Calculated properties

Q: What does r²SCAN+rVV10 give for CsPuHBr6 (space group P1, triclinic)?
A: The distance to the next valence band of its spin is 0.03 eV.

Q: What does r²SCAN+U give for CuNiCr2O8 (space group C2/m, monoclinic)?
A: The distance to the next valence band of its spin is 0.47 eV.

Q: What does r²SCAN+U give for Mg14MnCrO16 (space group Pmmm, orthorhombic)?
A: The distance to the next valence band of its spin is 0.27 eV.

Task: estimate the r2SCAN result for SrCu(SeO4)2 (space group P-1, triclinic).
Answer: distance to the next valence band of its spin 0.54 eV

Task: estimate the r²SCAN+U result for NaMnVO4 (space group Cmcm, orthorhombic).
Answer: distance to the next valence band of its spin 0.00 eV

Task: estimate the r²SCAN+U+rVV10 result for Fr2NiO2 (space group I4/mmm, tetragonal).
Answer: distance to the next valence band of its spin 0.00 eV

Q: What does r²SCAN+rVV10 give for C10H12CdCl2CuN4O7 (space group P-1, triclinic)?
A: The distance to the next valence band of its spin is 0.01 eV and the distance to the valence top of the other spin is 0.17 eV.

Task: estimate the r²SCAN+rVV10 result for CaGdCuTe3 (space group Cmcm).
Answer: distance to the next valence band of its spin 0.01 eV